Calculated properties

We ran r2SCAN on HfAuSi [Pnma] and found that its formation energy from the elements is -0.58 eV atom⁻¹.

We ran r2SCAN on lanthanum yttrium gold silicide (LaYAu2Si2) [P-3m1] and found that its formation energy from the elements is -0.94 eV atom⁻¹.

When Ga [Fm-3m] is calculated with r2SCAN, the formation energy from the elements is 0.14 eV atom⁻¹.

When the Ta-Cu-Al compound TaCu2Al [P4/mmm] is calculated with PBEsol, the formation energy from the elements is -0.11 eV atom⁻¹.

We ran r2SCAN on YTh2O2Se3 [I4/mmm] and found that its formation energy from the elements is -2.89 eV atom⁻¹.

When rubidium chromium neptunium sulfide (Rb2CrNpS4) [P2/m] is calculated with r²SCAN+rVV10, the formation energy from the elements is -1.50 eV atom⁻¹.

We ran PET-OMAD-S (machine-learned potential) on CdSn2Se2Te [P3m1] and found that its formation energy from the elements is -0.39 eV atom⁻¹.

When Hf4ZnC2N [R-3m] is calculated with r2SCAN, the formation energy from the elements is -1.11 eV atom⁻¹.

We ran r2SCAN on the Ta-Fe-Co compound Ta2Fe3Co [R-3m] and found that its formation energy from the elements is -0.08 eV atom⁻¹.

We ran r2SCAN on BaRh2Ga2 [Fddd] and found that its formation energy from the elements is -0.75 eV atom⁻¹.

We ran OFR2 on NiAs-type TiTe and found that its formation energy from the elements is -0.68 eV atom⁻¹.

We ran r²SCAN+rVV10 on PtNb2Te6 [C2/m] (remark: doubtful: it includes the strain energy of another functional's geometry) and found that its formation energy from the elements is -0.48 eV atom⁻¹.